Sr2Cu2ZnO2S2(1 0 3) surface (I4/mmm), outermost layer ZnO, subsurface Sr and, on the other side, outermost layer Sr, subsurface Cu | r²SCAN | mean surface energy: 0.75 J/m² | empty surface states below conduction bottom: 0.18 eV | mean tensile surface stress averaged over directions: 1.5 N/m
tetragonal monostrontium ruthenate(0 0 1) surface (I4/mcm), outermost layer RuO2, subsurface SrO and, on the other side, outermost layer SrO, subsurface RuO2 | r²SCAN | mean surface energy: 1.24 J/m² | mean tensile surface stress averaged over directions: 2.1 N/m
TiNb3B4(0 0 1) surface (Pmm2), outermost layer Ti, subsurface B and, on the other side, outermost layer Nb, subsurface B, B, Nb and Nb | r²SCAN | mean surface energy: 3.01 J/m² | mean tensile surface stress averaged over directions: 4.0 N/m
Pd3Bi2S2(2 1 1) surface (I213), outermost layer Pd, subsurface S and, on the other side, outermost layer S, subsurface Bi | r²SCAN | mean surface energy: 0.66 J/m² | mean tensile surface stress averaged over directions: 0.3 N/m
Mg3Mn2Al18 (Fd-3m), (100) surface, ending in Mg (out of MgAl4) over 4 Al and, on the other side, ending in 2 Al over 4 Al (out of MgAl4) and 2 Al | r²SCAN | mean surface energy: 1.04 J/m² | mean tensile surface stress averaged over directions: 2.2 N/m
Hg4CdTeSe4(1 0 1) surface (I-4m2), outermost layer Hg, subsurface Se and Hg and, on the other side, outermost layer Te, subsurface Hg | r²SCAN+rVV10 | mean surface energy: 0.37 J/m² | mean tensile surface stress averaged over directions: 0.3 N/m
LaMg2(0001) surface (P63/mmc), outermost layer half a plane of La, subsurface Mg and, on the other side, outermost layer half a plane of La, subsurface 3 Mg | r²SCAN | mean surface energy: 0.92 J/m² | mean tensile surface stress averaged over directions: 0.5 N/m
Sc4IrCu2Al(0001) surface (R-3m), outermost layer Cu, subsurface Sc and, on the other side, outermost layer Sc, subsurface Ir | r²SCAN | mean surface energy: 1.47 J/m² | mean tensile surface stress averaged over directions: 1.3 N/m
LaNiBN (P4/nmm), (110) surface, ending in LaBN over Ni and, on the other side, ending in Ni over LaBN | r²SCAN | mean surface energy: 1.26 J/m² | mean tensile surface stress averaged over directions: 2.0 N/m
SmIr3B2 (P6/mmm), (10-10) surface, ending in SmIr over B and, on the other side, ending in B over 2 Ir | r²SCAN | mean surface energy: 2.33 J/m² | mean tensile surface stress averaged over directions: 1.6 N/m
BaPtGa3 (I4mm), (112) surface, ending in Pt over BaGa2 and, on the other side, ending in Ga over BaGa2 | r²SCAN | mean surface energy: 0.79 J/m² | mean tensile surface stress averaged over directions: 0.6 N/m
YCoC2(0 1 1) surface (Amm2), outermost layer Y, subsurface C and, on the other side, outermost layer Co, subsurface C | r²SCAN | mean surface energy: 2.39 J/m² | mean tensile surface stress averaged over directions: 1.3 N/m
La2Ir3Ge5(1 1 0) surface (Ibam), outermost layer half a plane of La, subsurface Ge and, on the other side, outermost layer half a plane of La, subsurface 2 Ge | r²SCAN | mean surface energy: 1.39 J/m² | mean tensile surface stress averaged over directions: 0.7 N/m
MgPd4Cu3(1 0 1) surface (P4/mmm), outermost layer half a plane of Pd, subsurface MgCu, 2 Pd and 2 Cu and, on the other side, outermost layer half a plane of Pd, subsurface 2 Cu, 2 Pd and MgCu | r²SCAN | mean surface energy: 1.83 J/m² | mean tensile surface stress averaged over directions: 1.3 N/m
Ag3Sn2Ge3P6 (I-43m), (211) surface, ending in Ge2P2 over 2 Ag and, on the other side, ending in Ag over 2 Sn | r²SCAN | mean surface energy: 0.78 J/m² | mean tensile surface stress averaged over directions: 1.1 N/m
α-trisilicon tetranitride(0001) surface, outermost layer 3 N, subsurface 3 Si and, on the other side, outermost layer 3 N, subsurface Si3N | r²SCAN | mean surface energy: 2.74 J/m² | filled surface states above valence top: 0.43 eV | empty surface states below conduction bottom: 1.70 eV | mean tensile surface stress averaged over directions: -0.5 N/m; vs experimental value: Si3N4 (phase not stated): mean surface energy 1.8 J/m² (powder, clean, not oxidised)